Computed values

LiF [P63/mmc]; r2SCAN+D3(BJ)-ATM; static dielectric constant ε0 5.8 [expt.: LiF (cubic, Fm-3m): static permittivity 9]
orthorhombic Mg₃MoN₄ [Pmn2₁, no. 31], Mo-on-Mg antisite defect, on the 4b lattice site at 0.25, 0.33, 0.5; r2SCAN with HSE06 band edges; photoluminescence linewidth at 300 K for recombination of a valence-band hole with the defect in charge state +1 0.54 eV
orthorhombic K₂PtTe₂ [Immm, no. 71]; HSE06; computed E_gap 1.52 eV
TaN(101̄1) (P6̄m2) grown on Bi₂Al₄O₉(010); r2SCAN+rVV10 (remark: this method failed a lab check: work of separation); interfacial work of separation 3.05 J m⁻²
trigonal Sr₂H₃Br [P3̄m1, no. 164]; HSE06; computed E_gap 3.03 eV
trigonal Li₂CeF₆ [P3̄1m, no. 162]; r2SCAN; electric field gradient Vzz at Li -0.018 ×10²¹ V/m²; EFG asymmetry parameter η at the Li site 0.00; magnitude of e²qQ/h at the Li site 0.018 MHz; highest zero-field quadrupole resonance frequency of the Li nuclei 0.009 MHz; electric field gradient Vzz at Ce -6.70 ×10²¹ V/m²; EFG asymmetry parameter η at the Ce site 0.00
NaCuC2 [P4/mmm], at 300 K; r2SCAN; CV per unit volume 1.91 MJ/(m³ K)
tetragonal Rb₂HgF₅ [P4/mmm, no. 123]; AM05; density of states N(E) averaged over approximately EF ± 0.2 eV 0.692 states/eV per atom
orthorhombic CoMnTe [Cmcm, no. 63]; r2SCAN+rVV10; mean atomic volume 19.0 Å3/atom
monoclinic KAuCdS₂ [P2/c, no. 13], +1% uniaxial deformation along [100]; PET-OMat-S+D3(BJ) (machine-learned potential); mean atomic volume 25.4 Å3/atom
tetragonal Sr₂Ag₂NiO₂Se₂ [I4/mmm, no. 139]; r2SCAN; magnetization M 0.00 μB per atom
BeGeAsP [Cc]; r2SCAN; average on-site IFC (Be) 139 N/m; average on-site IFC (Ge) 217 N/m; average on-site IFC (As) 192 N/m; average on-site IFC (P) 205 N/m